First-principles data

Calculations on BaAl2Te4 (Cccm) with PBE yield a cell volume V of 1024 Å³ and a number of formula units Z of 4.

With PET-MAD-S 1.6 (machine-learned potential), we obtain for GaAlAsSb (R3m) a cell volume V (hexagonal axes) of 310.1 Å³ and a number of atoms in the cell of 12.

With r²SCAN, we obtain for MgGeO3 (R32) a cell volume V (hexagonal axes, 30 atoms) of 287.9 Å³ and a volume per atom of 9.598 Å³.

Calculations on Zr2MoSi2 (P4/mbm) with r²SCAN yield a cell volume V (Z = 2) of 171.2 Å³.

Calculations on Cd2Zn4STeSe4 (Cm) with HSE06 yield a cell volume V (Z = 2) of 610.0 Å³.

Calculations on Ca3MgBr8 (R-3m) with r2SCAN+rVV10 yield a cell volume V (hexagonal axes, 36 atoms) of 1111 Å³ and a volume per atom of 30.87 Å³.

With r2SCAN+rVV10, we obtain for RbCu2I3 (Pnma) a cell volume V (Z = 4) of 789.6 Å³ and a volume per atom of 32.90 Å³.

With r2SCAN+rVV10, we obtain for SnBi4S7 (P-3m1) a cell volume V of 309.8 Å³ and a number of formula units Z of 1.

Calculations on FeAlSb (Ima2) with r2SCAN+rVV10 yield a cell volume V of 196.6 Å³ and a number of atoms in the cell of 12.

With LDA, we obtain for 1T-PdTe2 a cell volume V of 69.51 Å³, a number of formula units Z of 1 and a volume per atom of 23.17 Å³.

With PET-OMAD-S (machine-learned potential), we obtain for AlGa2PAs2 (Imm2) a cell volume V (Z = 2) of 262.6 Å³.

With PBEsol+U, we obtain for MgCd5Se4Te2 (P3m1) a cell volume V (Z = 1) of 358.5 Å³ and a volume per atom of 29.88 Å³.

Calculations on Na2In2SiS6 (Cc) with optB86b-vdW yield a cell volume V of 1089 Å³, a number of formula units Z of 4 and a volume per atom of 24.76 Å³.

Calculations on Re4Tc (R-3m) with r²SCAN yield a cell volume V (hexagonal axes) of 219.1 Å³ and a number of formula units Z of 3.

Calculations on AgGa4AlSe8 (P-42m) with HSE06 yield a cell volume V (Z = 1) of 354.8 Å³ and a volume per atom of 25.34 Å³.

Calculations on SrCa2PbTe4 (P2/m) with SevenNet-l3i5 (machine-learned potential) yield a cell volume V of 281.2 Å³, a number of atoms in the cell of 8 and a volume per atom of 35.15 Å³.